Calculated properties

KLa(SO4)2·H2O (space group P3_221)
functional: r²SCAN
S-site V_zz: 0.28 ×10²¹ V/m²
EFG asymmetry parameter η at the S site: 0.39
modulus of the sulfur nuclear quadrupole coupling e²Qq/h: 0.462 MHz
highest NQR transition frequency for S: 0.237 MHz

wurtzite cadmium telluride, substitutional Li impurity at the Cd site, optimal growth conditions for forming the defect
functional: r2SCAN+rVV10 with HSE06 band edges
formation energy (charge +1, Fermi level at VBM): 1.25 eV
formation energy (charge 0, Fermi level at VBM): 0.90 eV
formation energy (charge -1, Fermi level at VBM): 0.97 eV